DFT results

r2SCAN with HSE06 band edges run on HfPt3 on 4H-SiC(0001) (remark: this method failed its lab check) finished: Schottky barrier to the conduction band = 1.77 eV, Schottky barrier to the valence band = 1.37 eV
r2SCAN+rVV10 with HSE06 band edges run on La2Hf2O7(110) covered by Ti(0001) (remark: this method failed a lab check: a barrier's change between two metals on one substrate) finished: Schottky barrier to the conduction band = 1.60 eV, Schottky barrier to the valence band = 4.30 eV